Calculated properties

Within DFT (r2SCAN), Hf4Ta2TlPbB8 [P3m1] is found to have a magnetic moment of 0.00 μB/formula unit. AgGaMo2O8 [C2/c] was studied in DFT (r2SCAN), where its magnetic moment equals 0.00 μB/formula unit. Al2VO4(AsO4) [C2] was studied in r²SCAN+U, where its magnetic moment equals 0.00 μB/formula unit. Within r²SCAN+rVV10, Cs2CaTe2 [Ibam] is found to have a magnetic moment of 0.00 μB/formula unit.